Calculated properties

Task: estimate the r²SCAN, harmonic result for TiMoN<sub>2</sub> (P4/mmm, tetragonal).
Answer: r2SCAN frequency of the lowest optical mode at Γ (negative values denote imaginary frequencies) -186 cm⁻¹, r2SCAN maximum zone-center phonon frequency without the nonanalytic correction 522 cm⁻¹, min. cell-doubling phonon freq. (r2SCAN, imaginary as negative) -272 cm⁻¹, most negative vibrational frequency with the r2SCAN meta-GGA (0 if all frequencies are real) -272 cm⁻¹ and maximum phonon wavenumber at the r2SCAN level 628 cm⁻¹

Task: estimate the r²SCAN, harmonic result for ScZr<sub>3</sub>N (Pm-3m, cubic).
Answer: r2SCAN frequency of the lowest optical mode at Γ (negative values denote imaginary frequencies) 132 cm⁻¹, r2SCAN maximum zone-center phonon frequency without the nonanalytic correction 466 cm⁻¹, min. cell-doubling phonon freq. (r2SCAN, imaginary as negative) -31 cm⁻¹, most negative vibrational frequency with the r2SCAN meta-GGA (0 if all frequencies are real) -31 cm⁻¹ and maximum phonon wavenumber at the r2SCAN level 483 cm⁻¹